Task: estimate the r2SCAN+rVV10 result for C$_{17}$H$_{22}$N$_{2}$O$_{2}$ [P1].
Answer: G 6.5 GPa, modulus of elasticity 17.1 GPa, lateral contraction ratio ν 0.32, ρ 1.34 g/cm³, bulk modulus of elasticity 15.5 GPa and universal anisotropic index 2.4

Q: What does HSE give for Ca1 N1 P1 Pb2 [P4/mmm] (keeping the Pb$_{2}$CaNAs lattice)?
A: The calculated bandgap energy is 0.00 eV.